Simulation summary

Q: What does r2SCAN + SOC give for hole transport in Sn3SeS2 [P-3m1] (remark: The undoped crystal's own electrons and holes change the coefficient by 10 μV/K or more up to 10¹⁹ per cm³ at 300 K, up to 10²⁰ at 600 K and up to 10²⁰ at 900 K, and the second set's often at heavier doping and lower temperature too. Those values, of which some even have their sign reversed, hang on the gap, and on giving electrons and holes the same relaxation time. r2SCAN usually makes a gap too narrow. HSE06 gives these bands a gap of 0.16 eV)?
A: The peak τ-scaled power factor σS²/τ at 600 K under the constraint abs(S) ≥ 100 μV K⁻¹ is 42 ×10¹⁰ W/(m K² s) and the peak τ-scaled power factor σS²/τ at 900 K under the constraint abs(S) ≥ 100 μV K⁻¹ is 120 ×10¹⁰ W/(m K² s).